First-principles data

TiNiP(210) surface [Pnma]
functional: RPBE
RPBE activation energy for NH3 dissociation from the gas phase: 0.24 eV
dissociation barrier of adsorbed NH3 (RPBE): 1.12 eV
RPBE transition-state energy for NH3 dissociation: 0.24 eV
DFT-RPBE adsorption energy Ead of molecularly adsorbed NH3: -0.88 eV
final-state energy EFS for NH3 dissociation (adjacent fragments, RPBE): -0.92 eV

B8 magnesium telluride, +2% equibiaxial strain in (10-10)
functional: PBEsol
static εr: 20.8
experimental value: unstrained MgTe (β, wurtzite, P63mc): static permittivity = 6.1